Y3MgRh8 (R3m)
functional: r2SCAN
stiffness matrix element C11: 263 GPa
stiffness matrix element C12: 123 GPa
stiffness matrix element C13: 111 GPa
stiffness matrix element C33: 277 GPa
stiffness matrix element C44: 58.9 GPa
stiffness matrix element C14: -13.9 GPa

ordered Hf0.5Zr0.5AsSe (Imm2)
functional: r2SCAN
stiffness matrix element C44: 61.7 GPa
stiffness matrix element C55: 84.6 GPa
stiffness matrix element C66: 56.6 GPa

Ca2Mg5Si8O22(OH)2 (C2/m)
functional: r2SCAN
stiffness matrix element C44: 83.0 GPa
stiffness matrix element C55: 70.2 GPa
stiffness matrix element C66: 49.3 GPa
stiffness matrix element C15: -15.1 GPa
stiffness matrix element C25: -7.8 GPa
stiffness matrix element C35: -42.9 GPa

Co5Al3 (Cmmm)
functional: r2SCAN
stiffness matrix element C44: 71.8 GPa
stiffness matrix element C55: 154 GPa
stiffness matrix element C66: 155 GPa

BaCu4P10 (R3m)
functional: r2SCAN
stiffness matrix element C11: 142 GPa
stiffness matrix element C12: 43.9 GPa
stiffness matrix element C13: 50.2 GPa
stiffness matrix element C33: 180 GPa
stiffness matrix element C44: 49.1 GPa
stiffness matrix element C14: 18.9 GPa

CdZnTeSe (I212121)
functional: r2SCAN+rVV10 and r2SCAN
stiffness matrix element C44: 26.6 GPa
stiffness matrix element C55: 26.9 GPa
stiffness matrix element C66: 27.6 GPa

Rh4AuIn5 (P4/mmm)
functional: r2SCAN
stiffness matrix element C11: 210 GPa
stiffness matrix element C12: 110 GPa
stiffness matrix element C13: 137 GPa
stiffness matrix element C33: 167 GPa
stiffness matrix element C44: 31.3 GPa
stiffness matrix element C66: 64.4 GPa

C9H14O5 (P21)
functional: r2SCAN+rVV10
stiffness matrix element C46: 0.2 GPa

Pd5Se2 (C2/c)
functional: r2SCAN
stiffness matrix element C44: 37.1 GPa
stiffness matrix element C55: 23.2 GPa
stiffness matrix element C66: 29.1 GPa
stiffness matrix element C15: -2.5 GPa
stiffness matrix element C25: 17.9 GPa
stiffness matrix element C35: 8.4 GPa

SrZn2 (Imma)
functional: r2SCAN
stiffness matrix element C44: 18.0 GPa
stiffness matrix element C55: 21.7 GPa
stiffness matrix element C66: 7.1 GPa

Ba3(PSe4)(PO4) (P-1)
functional: r2SCAN
stiffness matrix element C44: 8.8 GPa
stiffness matrix element C55: 15.8 GPa
stiffness matrix element C66: 11.0 GPa
stiffness matrix element C14: -0.5 GPa
stiffness matrix element C15: 3.5 GPa
stiffness matrix element C16: -1.2 GPa

BaMg2Ag2Sn2 (R-3m)
functional: r2SCAN
stiffness matrix element C11: 103 GPa
stiffness matrix element C12: 27.8 GPa
stiffness matrix element C13: 21.5 GPa
stiffness matrix element C33: 79.0 GPa
stiffness matrix element C44: 21.2 GPa
stiffness matrix element C14: 14.1 GPa

Zr5Rh3 (P63/mcm)
functional: r2SCAN
stiffness matrix element C11: 205 GPa
stiffness matrix element C12: 147 GPa
stiffness matrix element C13: 113 GPa
stiffness matrix element C33: 198 GPa
stiffness matrix element C44: 32.3 GPa

Rh5SnSi (P4/mmm)
functional: r2SCAN
stiffness matrix element C11: 307 GPa
stiffness matrix element C12: 160 GPa
stiffness matrix element C13: 188 GPa
stiffness matrix element C33: 312 GPa
stiffness matrix element C44: 91.6 GPa
stiffness matrix element C66: 106 GPa

Y4Ni3MnO12 (P-1)
functional: r2SCAN+U
stiffness matrix element C45: 0.4 GPa
stiffness matrix element C46: 1.2 GPa
stiffness matrix element C56: -2.2 GPa

Ca6Rh2N (P21/c)
functional: r2SCAN
stiffness matrix element C44: 26.6 GPa
stiffness matrix element C55: 20.1 GPa
stiffness matrix element C66: 22.3 GPa
stiffness matrix element C15: -1.0 GPa
stiffness matrix element C25: 0.5 GPa
stiffness matrix element C35: -0.1 GPa

Ba6Sb3O (Cmc21)
functional: r2SCAN+rVV10
stiffness matrix element C11: 37.1 GPa
stiffness matrix element C12: 16.6 GPa
stiffness matrix element C13: 17.4 GPa
stiffness matrix element C22: 38.8 GPa
stiffness matrix element C23: 17.8 GPa
stiffness matrix element C33: 44.3 GPa

Ho3Cu4Ge4 (Immm)
functional: r2SCAN
stiffness matrix element C11: 214 GPa
stiffness matrix element C12: 73.6 GPa
stiffness matrix element C13: 54.3 GPa
stiffness matrix element C22: 191 GPa
stiffness matrix element C23: 56.8 GPa
stiffness matrix element C33: 221 GPa

ZrTa2C2 (Immm)
functional: r2SCAN
stiffness matrix element C44: 89.1 GPa
stiffness matrix element C55: 171 GPa
stiffness matrix element C66: 138 GPa

Y8CoGa2 (C2/m)
functional: r2SCAN
stiffness matrix element C44: 39.3 GPa
stiffness matrix element C55: 12.1 GPa
stiffness matrix element C66: 40.6 GPa
stiffness matrix element C15: 0.9 GPa
stiffness matrix element C25: 1.3 GPa
stiffness matrix element C35: -8.3 GPa

CaNi3(P2O7)2 (P21/c)
functional: r2SCAN+U
stiffness matrix element C44: 68.1 GPa
stiffness matrix element C55: 60.4 GPa
stiffness matrix element C66: 63.2 GPa
stiffness matrix element C15: -5.8 GPa
stiffness matrix element C25: 2.0 GPa
stiffness matrix element C35: 12.0 GPa

LaMnFeO5 (Pbam)
functional: r2SCAN+U
stiffness matrix element C44: 63.9 GPa
stiffness matrix element C55: 68.2 GPa
stiffness matrix element C66: 75.8 GPa

C12H10N4O2 (P21/c)
functional: r2SCAN+rVV10
stiffness matrix element C46: -1.3 GPa

SrLaMnNbO6 (Pc)
functional: r2SCAN+U and HSE06
stiffness matrix element C11: 242 GPa
stiffness matrix element C12: 106 GPa
stiffness matrix element C13: 113 GPa
stiffness matrix element C22: 210 GPa
stiffness matrix element C23: 106 GPa
stiffness matrix element C33: 225 GPa